Computed values

Task: estimate the DFT-LDA result for TiW (space group No. 65) (remark: doubtful: it includes the strain energy of another functional's geometry).
Answer: ΔE vs. Fd$\bar{3}$m order 15.84 meV atom⁻¹